Calculated properties

crystal, space group, method, result
PaMnSbO6, "P-31c, No. 163", r2SCAN+U shifted to the HSE06 gap, refractive index at 589 nm (across c) 2.10; refractive index at 589 nm (along c) 1.94
PaCsF6, "R-3, No. 148", r2SCAN shifted to the HSE06 gap+SOC, refractive index at 589 nm (across c) 1.51; refractive index at 589 nm (along c) 1.53
Ta2Sr4O9, "P21/c, No. 14", r2SCAN shifted to the HSE06 gap, refractive index at 589 nm (nearly perpendicular to the ab plane) 1.96; refractive index at 589 nm (at 3° from a) 1.99; refractive index at 589 nm (along b) 2.00
Cr3Na5F14, "P21/c, No. 14", r2SCAN+U shifted to the HSE06 gap, refractive index at 589 nm (along a) 1.46; refractive index at 589 nm (along b) 1.46; refractive index at 589 nm (perpendicular to the ab plane) 1.47
Sn2UPbS6, "R3, No. 146", r2SCAN+rVV10 shifted to the HSE06 gap, refractive index at 589 nm (across c) 4.24; refractive index at 589 nm (along c) 3.54
NbMgYBaO6, "P1, No. 1", r2SCAN shifted to the HSE06 gap, refractive index at 589 nm (at 60° from b) 2.08; refractive index at 589 nm (at 23° from c) 2.10; refractive index at 589 nm (at 30° from a) 2.11
CeCsF5, "P21/c, No. 14", r2SCAN shifted to the HSE06 gap, refractive index at 589 nm (along c) 1.63; refractive index at 589 nm (perpendicular to the bc plane) 1.68; refractive index at 589 nm (along b) 1.71
TiK2S3, "C2/c, No. 15", r2SCAN+rVV10 shifted to the HSE06 gap, refractive index at 589 nm (along a) 2.26; refractive index at 589 nm (along b) 2.38; refractive index at 589 nm (along c) 3.44
NaEuP4O12, P21/c, r2SCAN shifted to the HSE06 gap, refractive index at 589 nm (along b) 1.58; refractive index at 589 nm (along a) 1.59; refractive index at 589 nm (perpendicular to the ab plane) 1.62
MgBi2O5, "Pbca, No. 61", r2SCAN shifted to the HSE06 gap, refractive index at 589 nm (along a) 2.45; refractive index at 589 nm (along b) 2.55; refractive index at 589 nm (along c) 2.43
C4H6N11NaO2, "C2/c, No. 15", r2SCAN+rVV10 shifted to the HSE06 gap, refractive index at 589 nm (at 30° from c) 1.46; refractive index at 589 nm (along b) 1.82; refractive index at 589 nm (at 46° from a) 1.98
NpCaLi2F8, "C2, No. 5", r2SCAN shifted to the HSE06 gap, refractive index at 589 nm (at 10° from c) 1.51; refractive index at 589 nm (at 34° from a) 1.51; refractive index at 589 nm (along b) 1.53
ZrHfBa2N4, "P4mm, No. 99", r2SCAN shifted to the HSE06 gap, refractive index at 589 nm (across c) 2.76; refractive index at 589 nm (along c) 2.78
Ti2La2O5Se2, "C2/m, No. 12", r2SCAN shifted to the HSE06 gap, refractive index at 589 nm (nearly perpendicular to the bc plane) 2.55; refractive index at 589 nm (along b) 2.65; refractive index at 589 nm (at 10° from c) 2.86
Ti3Y4GeO14, "R-3m, No. 166", r2SCAN shifted to the HSE06 gap, refractive index at 589 nm (across c) 2.16; refractive index at 589 nm (along c) 2.18
TlLi2NaF6, "R3, No. 146", r2SCAN shifted to the HSE06 gap, refractive index at 589 nm (across c) 1.54; refractive index at 589 nm (along c) 1.51